Within r2SCAN meta-GGA, non-crystalline Hf-Y-Al-O-N (cation ratio Hf:Y:Al = 51:28:21, N/(N+O) = 0.47) (remark: a learned potential made the glass) is found to have a total dielectric constant (electronic + ionic) of 21.081.

Within HSE06 hybrid DFT, RbCrTeS (Cm) is found to have a cell volume per atom of 26.6 Å^3/atom.

Within DFT-LDA, CdB2SiO6 (R-3) is found to have a mean high-frequency relative permittivity of 3.509, a directionally averaged long-wavelength refractive index of 1.873 and an optical anisotropy Δn (ne − no) of -0.095.

Within r2SCAN meta-GGA, Mg2GaSbO6 (R3) (600 K) is found to have an a-axis lattice thermal conductivity of 5.4 W/(m K), a lattice thermal conductivity along the b axis of 5.4 W/(m K) and a LTC along the c-axis of 6.1 W/(m K).

YPd2P2 (P4/nmm) was studied in r2SCAN meta-GGA, where its imaginary part of the interband dielectric function at 0.5 eV equals 36, its imaginary part of the interband dielectric function at 0.75 eV equals 41, its imaginary part of the interband dielectric function at 1 eV equals 33, its imaginary part of the interband dielectric function at 1.25 eV equals 29, its imaginary part of the interband dielectric function at 1.5 eV equals 18 and its imaginary part of the interband dielectric function at 2 eV equals 13.

CuMnCl6 (C2/m) was studied in r2SCAN+U+rVV10, where its me* (8° from [001]) equals 2.2 mₑ, its electron effective mass along b equals 5.4 mₑ and its electron mass in a direction 8° away from the perpendicular to the b–c plane equals 27 mₑ.

La3Y3Bi3Te2Se (Cm) (at 3 GPa) was studied in HSE06 hybrid DFT, where its calculated band-gap energy equals 0.00 eV.

Within DFT (PBEsol), the (311) surface of VCo3 (Pm-3m) (5.2 Å film) (remark: doubtful) is found to have a density of electronic states g(E) within roughly 0.2 eV on either side of the Fermi level of 1.238 states/eV per atom, a degree of spin polarisation around EF of -49.10 % and a largest atomic spin magnetic moment of 1.392 Bohr magnetons.

Within r2SCAN+rVV10 with HSE06 band edges, P63/mmc WS2(0001) contacted by P63/mcm Zr5Si3(10-10) (remark: this method failed a lab check: a barrier's change between two metals on one substrate) is found to have a Schottky barrier to the conduction band of 0.55 eV and a Schottky barrier to the valence band of 0.95 eV.

Within TASK, the mercury hafnium chloride HgHfCl6 (R-3) is found to have an electron effective mass of 0.74 mₑ.

Gd replacing Ga (Gd(Ga)) in non-crystalline gallium-oxygen (40 at.% Ga and 60 at.% O) was studied in HSE06 hybrid DFT (remark: this method missed its lab check; a learned potential made the glass), where its site-to-site standard deviation of the vertical transition level (+1 → 0) relative to the valence band maximum equals 0.39 eV.

Sn2HfS4Se2 (C2/m) was studied in SG4, where its calculated minimum vertical band gap equals 0.525 eV.

Within DFT-LDA, the tin sulfide SnS (P3m1) (biaxial ε∥ = +0.75%, (0001) plane) (remark: doubtful: it relaxed to a cell whose proportions differ from the given one's by over 8%) is found to have an E_strained − E_unstrained of 0.651 meV/atom and an average in-plane normal stress (+ tensile, − compressive) of 0.548 GPa.

Within vdW-DF-cx, the (100) surface of chromium nickel sulfide Cr5NiS8 (P-1) (10.1 Å thick film) (remark: not the ground state; doubtful: it includes the strain energy of another functional's geometry) is found to have an E_surf of 0.60 J/m².

Within r2SCAN meta-GGA, the rubidium lithium molybdenum oxide RbLiMo3O10 (Pnma) is found to have a calculated lowest direct bandgap of 3.27 eV.

Within r2SCAN meta-GGA, intermetallic La2MgAg (P4/mmm) is found to have an imaginary part of the interband dielectric function at 0.5 eV of 66, an imaginary part of the interband dielectric function at 0.75 eV of 43, an imaginary part of the interband dielectric function at 1 eV of 24, an imaginary part of the interband dielectric function at 1.25 eV of 23, an imaginary part of the interband dielectric function at 1.5 eV of 22 and an imaginary part of the interband dielectric function at 2 eV of 14.

the zinc scandium selenide ZnSc4Se3 (Cmmm) was studied in r2SCAN meta-GGA, where its bulk modulus B equals 80 GPa.

AgBiSF2 (Cmcm) was studied in r2SCAN meta-GGA, where its electron DOS mass mde equals 0.74 mₑ, its conduction-band effective DOS at 300 K equals 1.6e+19 per cm³, its ΔE to next CB equals 0.06 eV, its hole mass equals 1.6 mₑ, its hole density-of-states effective mass equals 3.4 mₑ and its NV (300 K) equals 1.6e+20 per cm³.

the nickel beryllium aluminum silicide Ni8Be3AlSi4 (R3) (double counting: fixed, bands: r2scan, kelvin: 600) was studied in r2SCAN+DMFT at 600 K with a fixed double counting, paramagnetic, where its gap in the paramagnetic DMFT spectral function equals 0.0 eV, its m*/m_band (DMFT) equals 1.15, its DMFT Sommerfeld coefficient Cel/T per formula unit equals 6.1 mJ/(mol K²), its largest screened local moment along one axis from paramagnetic DMFT equals 0.03 Bohr magnetons and its largest instantaneous local magnetic moment along one axis from DMFT equals 0.92 Bohr magnetons.

Within r2SCAN meta-GGA, the lithium neptunium molybdenum oxide Li2NpMoO6 (R3) is found to have a hole effective mass along [001] of 30 mₑ.

Within r2SCAN meta-GGA, the (110) surface of In2MoO6 (P42/mnm) (ending in O over 2 O, from the bulk band edges) is found to have a surface ionization energy of 7.53 eV.

rutile SnO2 (P42/mnm) (biaxial ε∥ = +2%, (100) plane) was studied in r2SCAN meta-GGA, where its lowest ω_opt(Γ) (< 0 if imaginary) equals 133.2 1/cm.

Within r2SCAN meta-GGA, the titanium vanadium silicide TiVSi (I4/mmm) is found to have a C11 of 197 GPa, a C12 of 189 GPa, a C13 of 96.6 GPa, a C33 of 356 GPa, a C44 of 99.0 GPa and a C66 of 168 GPa.

Sm on Pt's site in Pt2SnS6 (C2/m) (in the growth that favours it most) was studied in r2SCAN+rVV10 with HSE06 band edges (remark: further charges may be stable), where its formation energy E_f of the defect with charge 0 for a Fermi level at the top of the valence band equals 2.38 eV and its formation energy E_f of the defect with charge -1 for a Fermi level at the top of the valence band equals 2.88 eV.

Within r2SCAN meta-GGA, intermetallic TaVCrRu (P4mm) is found to have a bulk modulus B of 254 GPa.

The C–Be complex (C(i)–Be(C)) in C (Fd-3m) was studied in HSE06 hybrid DFT, where its metastable (-2/-1) thermodynamic transition level above the valence band edge equals 4.34 eV and its metastable (-2/-1) thermodynamic transition level below the conduction band edge equals 0.96 eV.

Within r2SCAN meta-GGA, intermetallic Sc2InSn3 (I41/amd) is found to have an In–Sn nearest-neighbor distance of 2.99 Å, a first-neighbor distance r(Sn–Sn) of 3.01 Å and a Sc–Sn nearest-neighbor distance of 3.02 Å.

L21 ScNi2Al was studied in DFT (PBEsol), where its cell volume per atom equals 13.4 Å^3/atom.

Within r2SCAN meta-GGA, S on O's site in amorphous HfSiO4 (mean over sites) (remark: the same calculation in HSE06 failed its lab check; a learned potential made the glass) is found to have a (+1/+2) thermodynamic transition level above the valence band edge of 1.47 eV, a (0/+1) thermodynamic transition level above the valence band edge of 0.58 eV, a (-1/0) thermodynamic transition level above the valence band edge of 4.66 eV and a (0/+2) thermodynamic transition level above the valence band edge of 1.03 eV.

Within r2SCAN+rVV10, C10H5F4MnO2 (P-1) is found to have a C45 of 0.1 GPa, a C46 of 0.0 GPa and a C56 of -1.5 GPa.

intermetallic SrLaMg2Co (P4/mmm) was studied in r2SCAN meta-GGA (remark: metallic, and in good metals electrons carry most of the heat), where its Pugh's ductility index (B/G) equals 1.48, its longitudinal elastic wave velocity (vl) equals 4.08 km s⁻¹, its transverse sound velocity equals 2.44 km s⁻¹, its mean sound velocity vm equals 2.70 km s⁻¹, its TD equals 263 K and its minimal lattice thermal conductivity (k_min) equals 0.54 W/(m K).

Within DFT (PBEsol), Ba5Bi2OSe (P4/mmm) is found to have a bulk modulus B of 36 GPa.